Computed values

TaAl<sub>2</sub> in P6<sub>4</sub>22, hexagonal was studied in r2SCAN+SOC, where its unit cell volume (Z = 3) equals 149.2 Å³.
Within PET-OMAD-S (machine-learned potential), Sc4ZrAg5 in P4/mmm is found to have a unit cell volume of 193.2 Å³, a number of formula units Z of 1 and a volume per atom of 19.32 Å³.